First-principles data

Task: estimate the HSE06 result for monoclinic CaBiVO$_{5}$ (P2$_{1}$/c).
Answer: computed band gap 4.51 eV